First-principles data

Mn2BaP2 (No. 139) by DFT (r2SCAN) → volume of the conventional unit cell 213.0 Å³, number of formula units Z 2
fluorite-type ZrH2 by DFT-PBEsol → cell volume V (Z = 4) 108.1 Å³
ZnCd2O3 (No. 44) by DFT (r2SCAN) → volume of the unit cell 175.7 Å³, number of atoms in the cell 12
Mg3ZnTe4 (P-43m) by PET-OMat-S+D3(BJ) (machine-learned potential) → unit-cell volume (8 atoms) 254.6 Å³
L12 Ag3Au (Pm-3m) by DFT-PBEsol → volume of the conventional unit cell (4 atoms) 66.77 Å³, volume per atom 16.69 Å³
TaRuCoIn (P4mm) by DFT-PBE → unit cell volume 62.95 Å³, number of formula units Z 1
paraguanajuatite (Bi2Se3) by r2SCAN+D4 → unit-cell volume (hexagonal axes) 440.4 Å³, number of formula units Z 3
AlWGe (No. 22) by DFT (r2SCAN) → unit cell volume (24 atoms) 359.5 Å³, volume per atom 14.98 Å³